Computed values

BiSi2Se6 in P-1; r2SCAN; unit-cell volume 552.8 Å³; number of formula units Z 2
orthorhombic As4 Ba1 Co2 Nb2 in Imma; r2SCAN+rVV10; unit-cell volume (36 atoms) 737.3 Å³